Calculated properties

With Boltzmann equation in r2SCAN, we obtain for Zr2N2Po [P6_3/mmc] (remark: without scattering by electrons; metallic, and in good metals electrons carry most of the heat; the lattice part leaves out scattering by electrons, so may be too high) a lattice thermal conductivity anisotropy ratio κ_max/κ_min at room temperature (BTE, r2SCAN) of 2.42, a worst-direction phonon thermal conductivity kph at room temperature (Boltzmann transport, r2SCAN) of 5.80 W/(m K) and an average κL at room temperature (BTE, r2SCAN) of 11.31 W/(m K). With Boltzmann equation in r2SCAN+rVV10, we obtain for Hg2CdTe3 [Cc] (remark: without scattering by electrons) a lattice thermal conductivity anisotropy ratio κ_max/κ_min at room temperature (BTE, r2SCAN) of 1.20, a worst-direction phonon thermal conductivity kph at room temperature (Boltzmann transport, r2SCAN) of 0.47 W/(m K) and a r²SCAN+rVV10 κl,avg at room temperature of 0.50 W/(m K). Calculations on CaCd2ZnSe4 [I-4] with Boltzmann equation in r2SCAN+rVV10 yield a lattice thermal conductivity anisotropy ratio κ_max/κ_min at room temperature (BTE, r2SCAN) of 1.29, a worst-direction phonon thermal conductivity kph at room temperature (Boltzmann transport, r2SCAN) of 1.63 W/(m K), a mean relative phonon linewidth at room temperature (dispersion-corrected r2SCAN) of 2.4 % and an average κL at room temperature (BTE, r2SCAN) of 1.95 W/(m K). With Boltzmann equation in r2SCAN, we obtain for YIr2O6 [P-31m] (remark: without scattering by spins) a lattice thermal conductivity anisotropy ratio κ_max/κ_min at room temperature (BTE, r2SCAN) of 1.59, a worst-direction phonon thermal conductivity kph at room temperature (Boltzmann transport, r2SCAN) of 7.09 W/(m K) and an isotropic average of the lattice thermal conductivity at room temperature at the r2SCAN level of 9.89 W/(m K). With Boltzmann equation in r2SCAN, we obtain for Gd3AlO [Pm-3m] (remark: without scattering by electrons or spins; metallic, and in good metals electrons carry most of the heat; the lattice part leaves out scattering by electrons, so may be too high) a lattice thermal conductivity anisotropy ratio κ_max/κ_min at room temperature (BTE, r2SCAN) of 1.00, a worst-direction phonon thermal conductivity kph at room temperature (Boltzmann transport, r2SCAN) of 7.33 W/(m K) and an isotropic average of the lattice thermal conductivity at room temperature at the r2SCAN level of 7.3 W/(m K).